Calculated properties

trigonal CoNi3Sn2 (P-3m1, No. 164), -3.6% biaxial strain in the (0001) plane by HSE06 → volume per atom 12.7 Å³/atom
orthorhombic GeO3Zn (Amm2, No. 38) by PBEsol → formation energy -1.56 eV atom⁻¹
hexagonal Be9ScTc2 (P6_3/mmc, No. 194) by r2SCAN → density of states at the Fermi level 0.22 per eV per atom
TiVO4 (Imm2), (010) surface, 3.8 Å film by HSEsol (remark: doubtful) → surface ionization potential (IP) 6.21 eV
(001) monoclinic As3Sr2Zn2 surface (C2/m, No. 12), terminated by Sr over As by r2SCAN → tensile surface stress τ averaged over in-plane directions 0.2 N/m
tetragonal B4Fe4Pr (P4_2/n, No. 86) by r2SCAN → worst-axis resistivity scaling figure of merit ρ0 × λ 50.8 ×10⁻¹⁶ Ω m²
triclinic NbO2 (P-1, No. 2), at 300 K by r2SCAN (remark: metallic, and in good metals electrons carry most of the heat; the lattice part leaves out scattering by electrons, so may be too high) → κL along a in a single 100 nm grain 5.1 W/(m·K), b-axis κph within one 100 nm crystallite 5.5 W/(m·K), κL along c in a single 100 nm grain 5.8 W/(m·K)
rhombohedral B2Ga3P3Sb2 (R3m, No. 160), -0.5% biaxial strain in the (0001) plane by SCAN+rVV10 → electronic density of states near the Fermi level (within about 0.2 eV) 0.110 states/eV per atom
ZrPdPtZn (F-43m) by r2SCAN → optical reflectivity R at 450 nm 38 %, optical reflectivity R at 550 nm 34 %, optical reflectivity R at 633 nm 46 %, optical reflectivity R at 650 nm 48 %
bandylite (BClCuH4O4) by r2SCAN+U → largest sphere-integrated spin magnetic moment 0.77 μ_B
Pd6Sn2Sb (P-62m) by r2SCAN → formation energy -0.50 eV atom⁻¹
(010) monoclinic GeN2OTi surface (Cc, No. 9), 9.0 Å film by HSE06 → surface energy σ 1.47 J/m²
NaTcMnAs2 (I-4m2) by r2SCAN → dNN(Mn–As) 2.46 Å, dNN(Tc–As) 2.46 Å, dNN(Na–As) 3.23 Å
(10-11) hexagonal Ag5Sr surface (P6/mmm, No. 191), terminated by a half layer of Ag over Ag and SrAg2 by r2SCAN → surface energy σ 0.89 J/m²
tetragonal FePtSb2Zr2 (I-42d, No. 122) by HSE06 → calculated minimum direct energy gap 1.75 eV, calculated SOC-corrected band gap 1.55 eV, calculated lowest direct bandgap including spin-orbit interaction 1.70 eV
cubic LuPb3 (Pm-3m, No. 221), spin-orbit: if heavy by Eliashberg theory (on r2SCAN's linear response, with PBEsol's spin-orbit correction) → intrinsic coherence length ξ0 (r²SCAN, SOC-corrected where applicable) 56 nm, relative spread of the superconducting gap over the Fermi surface (r2SCAN, with any SOC correction) 31 %, λ⟨ω²⟩ (r2SCAN, with any SOC correction) 51 meV²